Simulation summary

r2SCAN+rVV10 with HSE06 band edges gives a film of cubic CaS(100) on tetragonal AlInAs2(001) [zincblende (100)], coincidence cell 2 a valence band offset ΔEv (positive if lower in AlInAs2) of -1.88 eV and a conduction band offset ΔEc (positive if lower in AlInAs2) of 0.119 eV.

r2SCAN+rVV10 with HSE06 band edges predicts that a film of monoclinic HfSe3(001) on α-SnWO4(010) has a valence band offset ΔEv (positive if lower in SnWO4) of -0.33 eV and a conduction band offset ΔEc (positive if lower in SnWO4) of -1.28 eV.

r2SCAN+rVV10 with HSE06 band edges gives a film of wurtzite-stannite Cu2MgSiSe4(010) on β-SiB3(110) a valence band offset ΔEv (positive if lower in SiB3) of 0.08 eV and a conduction band offset ΔEc (positive if lower in SiB3) of 0.01 eV.

r2SCAN+rVV10 with HSE06 band edges predicts that a film of rhombohedral GeTe(11-20) on cubic BeSe(110) has a valence band offset ΔEv (positive if lower in BeSe) of 1.73 eV and a conduction band offset ΔEc (positive if lower in BeSe) of -0.90 eV.

r2SCAN+rVV10 with HSE06 band edges predicts that a film of orthorhombic Si2CN4(100) on orthorhombic GeSe(100) has a valence band offset ΔEv (positive if lower in GeSe) of -1.83 eV and a conduction band offset ΔEc (positive if lower in GeSe) of 2.60 eV.

r2SCAN+rVV10 with HSE06 band edges predicts that a film of rhombohedral BaTiF6(10-10) on orthorhombic Sr2Sn(100) has a valence band offset ΔEv (positive if lower in Sr2Sn) of -6.13 eV and a conduction band offset ΔEc (positive if lower in Sr2Sn) of -0.02 eV.

r2SCAN+rVV10 with HSE06 band edges gives a film of monoclinic ZrO2(11-1) on monoclinic HfO2(11-1) a valence band offset ΔEv (positive if lower in HfO2) of -0.201 eV and a conduction band offset ΔEc (positive if lower in HfO2) of -0.665 eV.

r2SCAN+rVV10 with HSE06 band edges gives P-62m SrP(10-10) on F-43m BAs(110) a valence band offset ΔEv (positive if lower in BAs) of -0.29 eV and a conduction band offset ΔEc (positive if lower in BAs) of -0.91 eV.

r2SCAN+rVV10 with HSE06 band edges gives a film of hexagonal GaN(11-20) on rhombohedral CaCN2(01-12) a valence band offset ΔEv (positive if lower in CaCN2) of -0.22 eV and a conduction band offset ΔEc (positive if lower in CaCN2) of -1.87 eV.

r2SCAN+rVV10 with HSE06 band edges gives a film of cubic KHgF3(100) on orthorhombic ScAlN2(010) [wurtzite (10-10)] a valence band offset ΔEv (positive if lower in ScAlN2) of -1.34 eV and a conduction band offset ΔEc (positive if lower in ScAlN2) of -3.39 eV.

DFT-HSE06 predicts that F-43m BeTe(110) on I-42d CuInS2(110) has a valence band offset ΔEv (positive if lower in CuInS2) of 0.61 eV.

r2SCAN+rVV10 with HSE06 band edges gives a film of rhombohedral Ba3As2O8(01-12) on rhombohedral CaCN2(11-20) a valence band offset ΔEv (positive if lower in CaCN2) of -2.03 eV and a conduction band offset ΔEc (positive if lower in CaCN2) of -0.62 eV.

r2SCAN+rVV10 with HSE06 band edges gives a film of cubic PbTe(100) on tetragonal SrMoO4(112) a valence band offset ΔEv (positive if lower in SrMoO4) of 3.53 eV and a conduction band offset ΔEc (positive if lower in SrMoO4) of -1.26 eV.

r2SCAN+rVV10 gives I-42d AgInS2(101) on I-42d CdSiAs2(101), fit 2 (remark: this method missed its lab check) a valence band offset ΔEv (positive if lower in CdSiAs2) of -0.08 eV and a conduction band offset ΔEc (positive if lower in CdSiAs2) of -0.40 eV.

DFT-HSE06 predicts that a film of tetragonal InGaP2(100) [zincblende (110)] on tetragonal AlInAs2(112) [zincblende (110)], coincidence cell 3 (remark: not checked against measurements) has a valence band offset ΔEv (positive if lower in AlInAs2) of -0.26 eV and a conduction band offset ΔEc (positive if lower in AlInAs2) of 0.13 eV.

r2SCAN+rVV10 with HSE06 band edges gives a film of cubic GaAs(110) on rhombohedral KYS2(10-14) a valence band offset ΔEv (positive if lower in KYS2) of 1.60 eV and a conduction band offset ΔEc (positive if lower in KYS2) of -0.350 eV.